Calculated properties

Task: estimate the r²SCAN result for orthorhombic Pt2Zn3 [Fdd2, no. 43].
Answer: spectral reflectance R(λ) at 450 nm 45 %, spectral reflectance R(λ) at 550 nm 51 %, spectral reflectance R(λ) at 633 nm 57 % and spectral reflectance R(λ) at 650 nm 57 %

Task: estimate the r²SCAN result for cubic Ta4Ir2N [Fd-3m, no. 227].
Answer: spectral reflectance R(λ) at 450 nm 46 %, spectral reflectance R(λ) at 550 nm 53 %, spectral reflectance R(λ) at 633 nm 58 % and spectral reflectance R(λ) at 650 nm 60 %

Q: What does r²SCAN give for orthorhombic Ag2Nb3AsS6 [Amm2, no. 38]?
A: The spectral reflectance R(λ) at 450 nm is 44 %, the spectral reflectance R(λ) at 550 nm is 37 %, the spectral reflectance R(λ) at 633 nm is 39 % and the spectral reflectance R(λ) at 650 nm is 38 %.

Q: What does r²SCAN give for trigonal SrMg2Au2In [P-3m1, no. 164]?
A: The spectral reflectance R(λ) at 450 nm is 72 %, the spectral reflectance R(λ) at 550 nm is 69 %, the spectral reflectance R(λ) at 633 nm is 60 % and the spectral reflectance R(λ) at 650 nm is 59 %.

Task: estimate the r²SCAN result for rhombohedral Sc4Ni2Ir [R-3m, no. 166].
Answer: spectral reflectance R(λ) at 450 nm 46 %, spectral reflectance R(λ) at 550 nm 39 %, spectral reflectance R(λ) at 633 nm 46 % and spectral reflectance R(λ) at 650 nm 48 %

Task: estimate the r²SCAN result for orthorhombic Zr3GeO [Cmcm, no. 63].
Answer: spectral reflectance R(λ) at 450 nm 46 %, spectral reflectance R(λ) at 550 nm 53 %, spectral reflectance R(λ) at 633 nm 50 % and spectral reflectance R(λ) at 650 nm 50 %

Q: What does r²SCAN give for monoclinic SrPtSn2 [P21/m, no. 11]?
A: The spectral reflectance R(λ) at 450 nm is 47 %, the spectral reflectance R(λ) at 550 nm is 46 %, the spectral reflectance R(λ) at 633 nm is 42 % and the spectral reflectance R(λ) at 650 nm is 43 %.

Task: estimate the r²SCAN result for orthorhombic Ca4PdAl3 [Pmm2, no. 25].
Answer: spectral reflectance R(λ) at 450 nm 61 %, spectral reflectance R(λ) at 550 nm 60 %, spectral reflectance R(λ) at 633 nm 62 % and spectral reflectance R(λ) at 650 nm 63 %

Q: What does r²SCAN give for AlB2-type BaGa2?
A: The spectral reflectance R(λ) at 450 nm is 44 %, the spectral reflectance R(λ) at 550 nm is 29 %, the spectral reflectance R(λ) at 633 nm is 33 % and the spectral reflectance R(λ) at 650 nm is 42 %.

Q: What does r²SCAN give for orthorhombic Pd5Cu2Al [Pbam, no. 55]?
A: The spectral reflectance R(λ) at 450 nm is 55 %, the spectral reflectance R(λ) at 550 nm is 58 %, the spectral reflectance R(λ) at 633 nm is 62 % and the spectral reflectance R(λ) at 650 nm is 63 %.

Task: estimate the r²SCAN result for monoclinic Rh3Zn [C2/m, no. 12].
Answer: spectral reflectance R(λ) at 450 nm 69 %, spectral reflectance R(λ) at 550 nm 70 %, spectral reflectance R(λ) at 633 nm 72 % and spectral reflectance R(λ) at 650 nm 72 %

Task: estimate the r²SCAN result for rhombohedral Ta12W [R-3m, no. 166].
Answer: spectral reflectance R(λ) at 450 nm 56 %, spectral reflectance R(λ) at 550 nm 60 %, spectral reflectance R(λ) at 633 nm 62 % and spectral reflectance R(λ) at 650 nm 62 %

Q: What does r²SCAN give for orthorhombic Sc2ZrN2 [Immm, no. 71]?
A: The spectral reflectance R(λ) at 450 nm is 31 %, the spectral reflectance R(λ) at 550 nm is 44 %, the spectral reflectance R(λ) at 633 nm is 51 % and the spectral reflectance R(λ) at 650 nm is 52 %.

Q: What does r²SCAN give for cubic TiPtAuAl [F-43m, no. 216]?
A: The spectral reflectance R(λ) at 450 nm is 40 %, the spectral reflectance R(λ) at 550 nm is 42 %, the spectral reflectance R(λ) at 633 nm is 43 % and the spectral reflectance R(λ) at 650 nm is 44 %.

Q: What does r²SCAN give for tetragonal NbAu4Zn [P4/mmm, no. 123]?
A: The spectral reflectance R(λ) at 450 nm is 53 %, the spectral reflectance R(λ) at 550 nm is 55 %, the spectral reflectance R(λ) at 633 nm is 62 % and the spectral reflectance R(λ) at 650 nm is 65 %.

Task: estimate the r²SCAN result for orthorhombic La3Ni3Ge2 [Cmcm, no. 63].
Answer: spectral reflectance R(λ) at 450 nm 47 %, spectral reflectance R(λ) at 550 nm 50 %, spectral reflectance R(λ) at 633 nm 52 % and spectral reflectance R(λ) at 650 nm 53 %

Q: What does r²SCAN give for orthorhombic LaZr2Si4 [Immm, no. 71]?
A: The spectral reflectance R(λ) at 450 nm is 44 %, the spectral reflectance R(λ) at 550 nm is 55 %, the spectral reflectance R(λ) at 633 nm is 59 % and the spectral reflectance R(λ) at 650 nm is 59 %.

Q: What does r²SCAN give for hexagonal CaRh4Ga6 [P-6m2, no. 187]?
A: The spectral reflectance R(λ) at 450 nm is 60 %, the spectral reflectance R(λ) at 550 nm is 59 %, the spectral reflectance R(λ) at 633 nm is 60 % and the spectral reflectance R(λ) at 650 nm is 61 %.

Task: estimate the r²SCAN result for Y4BS3 [Cmmm].
Answer: spectral reflectance R(λ) at 450 nm 20 %, spectral reflectance R(λ) at 550 nm 27 %, spectral reflectance R(λ) at 633 nm 37 % and spectral reflectance R(λ) at 650 nm 38 %

Task: estimate the r²SCAN result for NpNi2 [Fd-3m].
Answer: spectral reflectance R(λ) at 450 nm 57 %, spectral reflectance R(λ) at 550 nm 56 %, spectral reflectance R(λ) at 633 nm 58 % and spectral reflectance R(λ) at 650 nm 59 %

Q: What does r²SCAN give for monoclinic PtAu2Ga2Sn2 [C2/m, no. 12]?
A: The spectral reflectance R(λ) at 450 nm is 65 %, the spectral reflectance R(λ) at 550 nm is 65 %, the spectral reflectance R(λ) at 633 nm is 68 % and the spectral reflectance R(λ) at 650 nm is 69 %.

Task: estimate the r²SCAN result for orthorhombic La3Y2Au3 [Immm, no. 71].
Answer: spectral reflectance R(λ) at 450 nm 58 %, spectral reflectance R(λ) at 550 nm 59 %, spectral reflectance R(λ) at 633 nm 55 % and spectral reflectance R(λ) at 650 nm 55 %

Q: What does r²SCAN give for hexagonal Sc2Pd [P-62m, no. 189]?
A: The spectral reflectance R(λ) at 450 nm is 40 %, the spectral reflectance R(λ) at 550 nm is 39 %, the spectral reflectance R(λ) at 633 nm is 43 % and the spectral reflectance R(λ) at 650 nm is 45 %.

Q: What does r²SCAN give for orthorhombic Ag2BiO3 [Pnna, no. 52]?
A: The spectral reflectance R(λ) at 450 nm is 23 %, the spectral reflectance R(λ) at 550 nm is 17 %, the spectral reflectance R(λ) at 633 nm is 20 % and the spectral reflectance R(λ) at 650 nm is 20 %.